Calculated properties

formula	space group	functional	result
Sr1 Zn5	P6/mmm	PET-OMAD-S (machine-learned potential)	unit cell volume 106.6 Å³; number of formula units Z 1
Co3 Ru1 Si8	Pm-3m	DFT (PBEsol)	unit-cell volume 156.8 Å³; number of atoms in the cell 12
MnMo2O4	R-3m	r2SCAN+U	cell volume V (hexagonal axes, Z = 6) 526.3 Å³; volume per atom 12.53 Å³
Al1 In7 O28 Si8	C2	r2SCANh	volume of the conventional unit cell 1017 Å³; number of atoms in the cell 88; volume per atom 11.56 Å³
Au1 In4 Mn1	I422	DFT (PBEsol)	cell volume V 253.6 Å³; number of formula units Z 2; volume per atom 21.13 Å³
Bi1 Sb1 Se4	C2/m	r2SCAN+rVV10	volume of the conventional unit cell 663.6 Å³; number of atoms in the cell 24
Al3 Ca2 Li1	R-3m	r2SCAN meta-GGA	unit cell volume (hexagonal axes, 18 atoms) 392.2 Å³
C8 Si7 Sn1	R3m	r2SCAN meta-GGA	cell volume V (hexagonal axes, 48 atoms) 528.3 Å³
AgAlSiTe4	I-4	PET-OMAD-S (machine-learned potential)	conventional cell volume (14 atoms) 414.0 Å³
Mo5 Si2	P2	r2SCAN meta-GGA	unit cell volume (77 atoms) 1119 Å³
Ag3 Au1 Hg2 O8	P-1	HSE06 hybrid DFT	conventional cell volume 181.1 Å³; number of formula units Z 1
IrPtGe2	Pmn21	PET-OMat-S (machine-learned potential)	conventional cell volume 130.9 Å³; number of atoms in the cell 8
YWN3	Cc	r2SCAN meta-GGA	unit cell volume (Z = 4) 397.4 Å³; volume per atom 19.87 Å³
Mg2 Ru1 Sc2	I4/mmm	r2SCAN+rVV10	unit cell volume (10 atoms) 204.5 Å³
La1 S3 Zr1	Cmcm	r2SCAN meta-GGA	unit cell volume 445.2 Å³; number of formula units Z 4
Zr2AsSe6	C2/m	r2SCAN+rVV10	cell volume 457.7 Å³; number of atoms in the cell 18
Sr4InAs3Te	Pbam	r2SCAN+rVV10	unit cell volume 1145 Å³; number of atoms in the cell 36
As1 I1 Se1	P2_1/c	r2SCAN+rVV10	volume of the unit cell (12 atoms) 360.4 Å³
Ag1 Cu1 O4 S1	I-4	MACE-MPA-0 (machine-learned potential)	unit-cell volume 200.5 Å³; number of formula units Z 2; volume per atom 14.32 Å³
Mo2 Nb1	P-3m1	AM05	cell volume 49.35 Å³; number of atoms in the cell 3
CsCl-type ScCu	-	DFT (PBEsol)	unit cell volume (Z = 1) 33.04 Å³
InGaZnO4	R3m	r2SCAN meta-GGA	conventional cell volume (hexagonal axes) 246.2 Å³; number of formula units Z 3
Mo2 S7 Se1 W2	Cm	PET-OMat-S+D3(BJ) (machine-learned potential)	unit cell volume (24 atoms) 428.2 Å³; volume per atom 17.84 Å³
O5 Si1 W1	I4mm	vdW-DF-cx	unit-cell volume 209.6 Å³; number of formula units Z 2
W2SO9	Cmmm	DFT (PBE)	volume of the unit cell (Z = 2) 321.7 Å³; volume per atom 13.40 Å³
Al2 Bi1 Se5	R-3m	r2SCAN+rVV10	volume of the unit cell (hexagonal axes) 636.5 Å³; number of formula units Z 3
Ti4CoIr	I41md	r2SCAN meta-GGA	unit cell volume 740.2 Å³; number of formula units Z 8
B1 indium phosphide	-	SevenNet-0 (machine-learned potential)	volume of the unit cell 169.3 Å³; number of formula units Z 4
Cl6 Cs1 Fr1 Ti1	F-43m	PET-MAD-S 1.6+D3(BJ) (machine-learned potential)	volume of the conventional unit cell 1054 Å³; number of atoms in the cell 36; volume per atom 29.29 Å³
CdZn4S2Te3	R3m	Stillinger-Weber (force field)	cell volume V (hexagonal axes) 776.8 Å³; number of formula units Z 3; volume per atom 25.89 Å³
In5 P3 Sb2	Imm2	PET-MAD-S 1.6 (machine-learned potential)	volume of the unit cell 580.9 Å³; number of atoms in the cell 20
Cs1 K1 Li2 Te2	P-3m1	PBEsol+D3(BJ)	unit-cell volume 179.3 Å³; number of formula units Z 1; volume per atom 29.89 Å³